## Hf₄CuZnN₂ (#187)
PET-MAD-S 1.6 (machine-learned potential) results
volume of the conventional unit cell: 120.4 Å³
number of formula units Z: 1

## WReTe4 (P-6m2)
rev-vdW-DF2 results
volume of the conventional unit cell: 154.2 Å³
number of atoms in the cell: 6

## Na2ZrTeO6 (R-3)
r²SCAN results
volume of the conventional unit cell (hexagonal axes): 357.7 Å³
number of atoms in the cell: 30

## omega-Ti
HSE06 results
volume of the conventional unit cell (3 atoms): 50.79 Å³